Computed values

According to PET-OMat-S (machine-learned potential), rocksalt SrSe has a conventional cell volume (Z = 4) of 250.7 Å³.

At the SevenNet-l3i5 (machine-learned potential) level, Pt2Pd2GeSi [Pmmm, #47] shows a unit-cell volume of 98.24 Å³ and a number of formula units Z of 1.

According to rev-vdW-DF2, NbSn2PtTe4Se4 [P2/m, #10] has a conventional cell volume of 324.5 Å³ and a number of atoms in the cell of 12.

At the HSE06+D3 level, Zn2GeO4 [R-3] shows a volume of the conventional unit cell (hexagonal axes) of 1659 Å³ and a number of formula units Z of 18.

According to r2SCAN+U, lithium niobate-type MgTiO3 has a volume of the conventional unit cell (hexagonal axes, Z = 6) of 306.0 Å³.

According to r2SCAN meta-GGA, Ag2ZnZr2F14 [C2/m] has a volume of the conventional unit cell of 547.6 Å³ and a number of atoms in the cell of 38.

At the revPBE level, LaGe2TaO8 [I-4m2, #119] shows a unit cell volume (24 atoms) of 319.4 Å³ and a volume per atom of 13.31 Å³.

At the PET-MAD (a learned potential that was trained on r2SCAN), at its own relaxed structure and not DFT's level, Rh2S3 [Pbcn, #60] shows a cell volume V (Z = 4) of 314.2 Å³ and a volume per atom of 15.71 Å³.

According to SevenNet-l3i5 (machine-learned potential), LiAg2Ge [Fm-3m, #225] has a conventional cell volume (16 atoms) of 267.2 Å³ and a volume per atom of 16.70 Å³.

According to GGA-PBEsol, TiTaRh5Pt [Pmm2, #25] has a unit cell volume (8 atoms) of 113.0 Å³ and a volume per atom of 14.13 Å³.

At the PET-OMAD-S (machine-learned potential) level, Li2SnPbI6 [P4/m, #83] shows a volume of the unit cell (10 atoms) of 420.3 Å³.

According to PBE0, In3GaPAs3 [P3m1, #156] has a cell volume of 210.4 Å³ and a number of atoms in the cell of 8.

According to SevenNet-l3i5 (machine-learned potential), HfGeO4 [I-4m2, #119] has a cell volume V of 151.7 Å³ and a number of atoms in the cell of 12.

According to GGA-PBEsol, rock-salt VN [Fm-3m] has a unit cell volume (Z = 4) of 67.72 Å³ and a volume per atom of 8.465 Å³.

According to MACE-MPA-0 (machine-learned potential), Mn4Co4CN [P4/mmm] has a unit cell volume (10 atoms) of 105.1 Å³.

At the SOGGA level, Rb2PtSe2 [Immm, #71] shows a unit cell volume of 283.2 Å³ and a number of atoms in the cell of 10.